DFT results

Calculations on MgZnGeO4 (No. 91) (calculated at 600 K) with r²SCAN yield a κ_lat (a axis) of 5.8 W/m·K, a lattice thermal conductivity κ_l in the b direction of 5.8 W/m·K and a c-axis lattice thermal conductivity of 6.2 W/m·K. With r²SCAN, we obtain for Gd3NbO7 (P-1) (at 300 K) a κ_lat (a axis) of 2.4 W/m·K, a lattice thermal conductivity κ_l in the b direction of 2.4 W/m·K and a c-axis lattice thermal conductivity of 2.6 W/m·K. Calculations on P-phase copper(I) tetrathiomolybdate (calculated at 600 K) with r²SCAN+rVV10 yield a lattice heat conductivity of 3.4 W/m·K, a lattice contribution to thermal conductivity in the isotopically pure limit of 3.4 W/m·K, a lattice thermal conductivity at a grain size of 100 nm of 2.7 W/m·K, a thermal diffusivity α (lattice only) of 1.8 mm²/s, a volumetric heat capacity at constant volume of 1.89 MJ/(m³ K) and an anharmonic phonon linewidth as a percentage of phonon frequency (weighted by heat capacity) of 3.4. With r²SCAN, we obtain for TlPt2S3 (No. 164) (calculated at 300 K) a lattice heat conductivity of 2.2 W/m·K, a lattice contribution to thermal conductivity in the isotopically pure limit of 2.2 W/m·K, a lattice thermal conductivity at a grain size of 100 nm of 1.7 W/m·K, a thermal diffusivity α (lattice only) of 1.3 mm²/s, a volumetric heat capacity at constant volume of 1.68 MJ/(m³ K) and an anharmonic phonon linewidth as a percentage of phonon frequency (weighted by heat capacity) of 1.6. With r²SCAN, we obtain for potassium fluorozirconate (K2ZrF6) (No. 15) (calculated at 300 K) a lattice heat conductivity of 1.2 W/m·K, a lattice contribution to thermal conductivity in the isotopically pure limit of 1.2 W/m·K, a lattice thermal conductivity at a grain size of 100 nm of 1.2 W/m·K, a thermal diffusivity α (lattice only) of 0.50 mm²/s, a volumetric heat capacity at constant volume of 2.50 MJ/(m³ K) and an anharmonic phonon linewidth as a percentage of phonon frequency (weighted by heat capacity) of 5.9. Calculations on Sr5P8 (No. 12) (calculated at 300 K) with r²SCAN+rVV10 yield a lattice heat conductivity of 2.8 W/m·K, a lattice contribution to thermal conductivity in the isotopically pure limit of 2.9 W/m·K, a lattice thermal conductivity at a grain size of 100 nm of 2.0 W/m·K, a thermal diffusivity α (lattice only) of 1.9 mm²/s, a volumetric heat capacity at constant volume of 1.46 MJ/(m³ K) and an anharmonic phonon linewidth as a percentage of phonon frequency (weighted by heat capacity) of 1.8. With r²SCAN, we obtain for Ba3SrRu2O9 (C2/c) (at 300 K) a lattice heat conductivity of 0.81 W/m·K, a lattice contribution to thermal conductivity in the isotopically pure limit of 0.82 W/m·K, a lattice thermal conductivity at a grain size of 100 nm of 0.79 W/m·K, a thermal diffusivity α (lattice only) of 0.37 mm²/s, a volumetric heat capacity at constant volume of 2.19 MJ/(m³ K) and an anharmonic phonon linewidth as a percentage of phonon frequency (weighted by heat capacity) of 6.0. With r²SCAN+rVV10, we obtain for AgCuPSe4 (I-4) (at 300 K) (remark: metallic, and in good metals electrons carry most of the heat; the lattice part leaves out scattering by electrons, so may be too high) a κ_lat (a axis) of 0.83 W/m·K, a lattice thermal conductivity κ_l in the b direction of 0.83 W/m·K and a c-axis lattice thermal conductivity of 0.81 W/m·K.